DFT results

CaZnOS (calcium zinc oxysulfide) (space group Pca21) | r2SCAN | unit-cell volume (Z = 4) 282.9 Å³
Mo3V8 (space group C2/m) | PET-MAD-S 1.6 (machine-learned potential) | cell volume (Z = 2) 308.8 Å³ | volume per atom 14.04 Å³
LaCoGe3 (space group I4mm) | revPBE | cell volume V 192.6 Å³ | number of formula units Z 2
AuCd-type NbPt | r2SCAN | unit-cell volume 64.90 Å³ | number of formula units Z 2
TaNb4CrN6 (space group P3m1) | vdW-DF-cx | unit-cell volume (12 atoms) 124.1 Å³
ordered Mg0.25Hg0.5Zn0.25Te (space group Pmm2) | HSE06 | volume of the unit cell (8 atoms) 266.0 Å³
S8Sn3Ti (space group P2/m) | HSE06+D3 | volume of the unit cell 270.3 Å³ | number of formula units Z 1 | volume per atom 22.53 Å³
BiSeBr (bismuth selenide bromide) (space group P3m1) | HSE06+D3 | volume of the unit cell 96.92 Å³ | number of atoms in the cell 3
HgRuZr2 (space group P4/mmm) | HSE06 | volume of the conventional unit cell 77.15 Å³ | number of formula units Z 1
Ag3MgSc2 (space group P4/mmm) | r2SCAN | cell volume (Z = 1) 116.1 Å³
AgZn3 (space group R-3m) | r2SCAN | conventional cell volume (hexagonal axes) 180.5 Å³ | number of formula units Z 3
AuCu2PdPt (space group Cm) | PBEsol | volume of the conventional unit cell 139.7 Å³ | number of formula units Z 2
SrTa2O6 (strontium metatantalate) (space group P-31m) | HSEsol | unit cell volume (9 atoms) 127.0 Å³ | volume per atom 14.11 Å³
Ag4NiO6Te (space group P-1) | r2SCAN+U | unit cell volume (24 atoms) 331.2 Å³
Co2Sb2TiV (space group P-4m2) | BLYP | unit-cell volume (6 atoms) 105.7 Å³
Ca5GePd2 (space group Fmmm) | r2SCAN | unit cell volume 1713 Å³ | number of atoms in the cell 64
CeNaPu2Se4 (space group P2/m) | r2SCAN+rVV10 | unit cell volume (Z = 1) 209.6 Å³
Hf3Si3N8 (space group R-3m) | PET-MAD-S 1.6 (machine-learned potential) | cell volume (hexagonal axes, 42 atoms) 450.8 Å³ | volume per atom 10.73 Å³
Sc3AlN4 (space group P4/mmm) | BLYP | conventional cell volume 89.46 Å³ | number of formula units Z 1
Nb2Ta2Ti (space group C2/m) | LDA | volume of the conventional unit cell (Z = 2) 169.4 Å³ | volume per atom 16.94 Å³
Cr5Ta3 (space group Cmmm) | PBEsol | cell volume (Z = 2) 217.4 Å³
Hf3S4Se2 (space group P3m1) | LDA | cell volume V 193.2 Å³ | number of atoms in the cell 9
InGa3N2As2 (space group P-4m2) | PBEsol | cell volume 138.5 Å³ | number of formula units Z 1 | volume per atom 17.32 Å³
Pt8VZn2 (space group C2/m) | r2SCAN | unit cell volume 325.2 Å³ | number of formula units Z 2
Ag12Ge6Mg5PbSe24 (space group C2) | HSEsol | unit cell volume 2452 Å³ | number of atoms in the cell 96
LaAgHf2N4 (space group P-3m1) | r2SCAN | cell volume 117.4 Å³ | number of atoms in the cell 8 | volume per atom 14.68 Å³
In2Al2SeS3 (space group C2/m) | PBEsol | unit cell volume 826.2 Å³ | number of atoms in the cell 32 | volume per atom 25.82 Å³
1:2 ordered perovskite barium calcium tantalate | r2SCAN | cell volume 220.7 Å³ | number of atoms in the cell 15 | volume per atom 14.71 Å³
Y8Th4Co5Al (space group Immm) | r2SCAN | volume of the unit cell (36 atoms) 900.4 Å³
As2In5N3 (space group C2) | PET-OMat-S (machine-learned potential) | cell volume 409.8 Å³ | number of atoms in the cell 20
Na2PRbS4 (space group P-421c) | r2SCAN+rVV10 | unit cell volume 376.5 Å³ | number of atoms in the cell 16
B2InTi2 (space group Cmmm) | r2SCAN | unit-cell volume (Z = 2) 126.2 Å³